First-principles data

compound & space group & functional & result \\
\hline
trigonal CuNiCsH₆ & P312 & HSE06 & calculated bandgap 1.53 eV \\
monoclinic VSr₂O₄ & P2₁/c & r2SCAN+U & constant-volume specific heat (Cv, 298 K) 0.491 kJ/(kg K) \\
orthorhombic CuAg₂LiBr₄ & Pmn2₁ & r2SCAN+rVV10 & cell volume per atom 26.1 Å³ per atom \\
orthorhombic GaZr₄C₂ & Cmcm & r2SCAN & shear modulus G 103 GPa; elastic modulus (E) 254 GPa; negative ratio of transverse to axial strain 0.23; density ρ 6.60 g/cm3; bulk modulus −V(∂P/∂V) 159 GPa; universal anisotropy index (5G_V/G_R + K_V/K_R − 6) 0.23 \\